At the r2SCAN meta-GGA level, YNi$_{12}$B$_6$ [R-3m, #166] shows a conventional cell volume (hexagonal axes) of 562.0 Å³ and a number of formula units Z of 3.
At the r2SCAN meta-GGA level, La$_3$AuSi$_3$ [Imm2, #44] shows a conventional cell volume (Z = 2) of 350.4 Å³.
At the r2SCAN+U level, Cr2VO7 [P21] shows a conventional cell volume of 299.4 Å³ and a number of atoms in the cell of 20.
According to GGA-PBEsol, ZnCN$_2$ [P6$_3$/mmc, #194] has a conventional cell volume of 83.98 Å³ and a number of formula units Z of 2.